Calculated properties

With EAM (force field), we obtain for AuCu2Pt in F-43m a unit cell volume (16 atoms) of 217.1 Å³.